Calculated properties

Ba4PdSI2 [P2/m] by r²SCAN+rVV10 → cell volume V (8 atoms) 308.9 Å³
AlBN2 [P-62m] by r²SCAN+rVV10 → cell volume V (12 atoms) 132.8 Å³
TiTaW2 [P4/mmm] by EAM (force field) → cell volume V 66.74 Å³, number of atoms in the cell 4
rubidium hexachloroplumbate [P3̄m1] by PBEsol → cell volume V 267.3 Å³, number of atoms in the cell 9